{"formula": "YAu8Sc7S16", "sg": "Pm", "xc": "r2SCANh", "optical permittivity ε_opt": 7.62, "frequency of the softest optical mode at the Brillouin-zone center [cm^-1]": 39, "top of the phonon spectrum at Γ with the LO–TO correction applied [cm^-1]": 403}
{"formula": "AlCoY₄", "sg": "#15", "xc": "r2SCAN meta-GGA", "mean atoms-in-molecules (AIM) basin volume for Y [Å³]": 21.9, "mean atoms-in-molecules (AIM) basin volume for Co [Å³]": 28.4, "mean atoms-in-molecules (AIM) basin volume for Al [Å³]": 42.7}